DFT results

rhombohedral CaPd4AlSn2 [R-3m] was studied in r2SCAN meta-GGA, where its D(E_F) equals 0.38 per eV per atom. LaScPd6 [P4/mmm] was studied in r2SCAN meta-GGA, where its plasma frequency equals 3.90 eV, its RMS Fermi velocity equals 6.04 ×10⁵ m/s, its λ × ρ_0 equals 20.3 ×10⁻¹⁶ Ω m², its minimum plasma frequency equals 3.82 eV, its largest principal plasma frequency equals 4.05 eV and its ρ × λ (best axis) equals 19.8 ×10⁻¹⁶ Ω m². Within r2SCAN meta-GGA, the (20-21) facet of trigonal Rh6Sn5Bi [P31m] is found to have a surface energy per unit area of 1.4 J/m^2. orthorhombic Rb3CrSe4 [Pnma] was studied in r²SCAN+rVV10, where its ΔE_f equals -1.1 eV atom⁻¹. monoclinic KInGa2I4 [P2/m] was studied in r²SCAN+rVV10, where its In NQCC (absolute value) equals 13.5 MHz and its position of the highest-frequency peak in the indium NQR spectrum equals 2.24 MHz. tetragonal Pd5SnSe2 [I4/mmm] was studied in r²SCAN+rVV10, where its shear modulus equals 36 GPa and its Young's modulus E equals 90 GPa. orthorhombic MoIrP [Pnma] was studied in r2SCAN meta-GGA, where its incompressibility equals 267 GPa. rhombohedral Rb4Sc3PuTe8 [R-3m] was studied in r²SCAN+rVV10, where its conduction-band density-of-states effective mass equals 7.5 m_0, its N_c at 300 K equals 5.2e+20 cm⁻³, its separation between the lowest conduction band and the next one of the same spin equals 0.00 eV, its hole mass equals 0.59 m_0, its m*_DOS,h equals 0.89 m_0 and its valence-band effective DOS at 300 K equals 2.1e+19 cm⁻³. Within r²SCAN+rVV10, orthorhombic Rb2MgPo2 [Ibam] is found to have a 4p orbital population per Rb atom (occupied states) of 6.0, a rubidium 4p band centre (filled states only, valence band top at zero) of -11.10 eV, a 6p orbital population per Po atom (occupied states) of 5.3 and a polonium 6p band centre (filled states only, valence band top at zero) of -1.01 eV. Within r2SCAN meta-GGA, Fe5Sb2 [Ibam] is found to have a minimum Fe–Fe interatomic distance of 2.45 Å and a distance between the nearest iron and antimony atoms of 2.63 Å. Within r2SCAN meta-GGA, AlTiVO6 [P42nm] is found to have a volume of 10 A^3/atom. Within r2SCAN meta-GGA, orthorhombic Ni5Pt6Ge [Immm] is found to have a plasma frequency of 4.76 eV, an RMS Fermi velocity of 3.55 ×10⁵ m/s, a λ × ρ_0 of 10.8 ×10⁻¹⁶ Ω m², a minimum plasma frequency of 4.41 eV, a largest principal plasma frequency of 5.18 eV and a ρ × λ (best axis) of 10.2 ×10⁻¹⁶ Ω m². Within r²SCAN+U, trigonal Cs3AcNp2O9 [P-3m1] is found to have a 6d orbital population per Np atom (occupied states) of 1.7, a neptunium 6d band centre (filled states only, valence band top at zero) of -2.85 eV, a 5f orbital population per Np atom (occupied states) of 3.5, a neptunium 5f band centre (filled states only, valence band top at zero) of -1.35 eV, a 2p orbital population per O atom (occupied states) of 4.7 and an oxygen 2p band centre (filled states only, valence band top at zero) of -1.67 eV. TaNb2Ti2N5 [P3m1] was studied in DFT (PBEsol), where its c33 equals 800.9 GPa, its c44 equals 162.7 GPa, its Poisson's ratio ν_H in the Hill approximation equals 0.236, its isotropic aggregate V_P equals 8.199 km s⁻¹, its polycrystalline transverse sound velocity equals 4.819 km s⁻¹ and its elastic Debye temperature θ_D equals 733.1 K. tetragonal Ni2CoGe [I4/mmm] was studied in r2SCAN meta-GGA, where its Co magnetic moment equals 1.75 Bohr magnetons. Within DD-RSH-CAM, an interstitial hydrogen atom in monoclinic CsLiCN2 [P2/c] is found to have an ε(+/-) − E_v of 3.19 eV and an E_c − ε(+/-) of 2.27 eV.